Simulation summary

chalcopyrite AgFeSe₂ (I4̄2d, no. 122) was studied in DFT (PBEsol), where its formation energy per atom equals -0.10 eV atom⁻¹.

Within r2SCAN+U, BaCoCuF₆ (C2, no. 5) is found to have a formation energy per atom of -2.78 eV atom⁻¹.

Within r2SCAN with HSE06 band edges, the La(Ca) defect in Al₂Ca₂Hf₂O₉ (Pbcn, no. 60) (in the growth limit that most favours this defect) (remark: further charges may be stable) is found to have a ΔHf (EF = E_VBM + Eg/2) of -0.89 eV.

Within r2SCAN meta-GGA, AgAuB₂Pt₆ (P6/mmm, no. 191) is found to have an occupation n_5d per Pt atom of 8.9, a band center ε_5d − EF of occupied Pt states of -3.50 eV, an occupation n_4d per Ag atom of 9.9, a band center ε_4d − EF of occupied Ag states of -3.98 eV, an occupation n_5d per Au atom of 9.8 and a band center ε_5d − EF of occupied Au states of -3.57 eV.